Simulation summary

MACE-MPA-0 (machine-learned potential) run on Au2CuIn3Sn6 (Cm) finished: volume of the conventional unit cell (24 atoms) = 630.6 Å³, volume per atom = 26.27 Å³
SCAN run on Y2VAsO8 (I-4) finished: volume of the conventional unit cell (Z = 2) = 280.6 Å³, volume per atom = 11.69 Å³
PBEsol run on TaNbC2 (P-6m2) finished: volume of the conventional unit cell (4 atoms) = 45.36 Å³
PBEsol run on XA-type Fe2CoSi finished: volume of the conventional unit cell (Z = 4) = 169.3 Å³